First-principles data

| formula | space group | method | result |
|---|---|---|---|
| Ir$_{3}$Ge$_{4}$ | R$\bar{3}$m | PBEsol | unit-cell volume (hexagonal axes, 21 atoms) 347.2 Å³ |
| Sr3DyRhO6 | R-3c | r2SCAN+rVV10 | volume of the conventional unit cell (hexagonal axes) 925.3 Å³; number of formula units Z 6; volume per atom 14.02 Å³ |
| VMnC$_{2}$ | Amm2 | PET-OMat-S (machine-learned potential) | conventional cell volume 64.56 Å³; number of atoms in the cell 8 |
| GaSiAsO$_{5}$ | R3 | r2SCAN+rVV10 | unit cell volume (hexagonal axes) 652.8 Å³; number of formula units Z 6 |
| PdTaF6 | Fm-3m | PET-MAD-S 1.6 (machine-learned potential) | unit cell volume (Z = 4) 640.7 Å³ |
| Ta8CoNi3 | P422 | PET-OMat-S (machine-learned potential) | unit cell volume (Z = 1) 187.1 Å³; volume per atom 15.60 Å³ |
| Te | P3$_{1}$21 | r2SCAN | unit cell volume 109.3 Å³; number of atoms in the cell 3 |
| WO$_{3}$ | P6$_{3}$ | r2SCAN | unit cell volume 96.38 Å³; number of atoms in the cell 8 |
| Hf2ZrC2 | R-3m | r2SCAN | unit-cell volume (hexagonal axes, 15 atoms) 227.8 Å³; volume per atom 15.19 Å³ |
| VMo$_{2}$N$_{3}$ | Amm2 | SOGGA | volume of the conventional unit cell 112.1 Å³; number of formula units Z 2; volume per atom 9.345 Å³ |
| SrAu2SiTe3Se | P1 | PBEsol | unit cell volume (8 atoms) 233.6 Å³; volume per atom 29.21 Å³ |
| ordered W$_{0.25}$Mo$_{0.75}$O$_{3}$ | Pm | rVV10 | conventional cell volume 206.3 Å³; number of atoms in the cell 16 |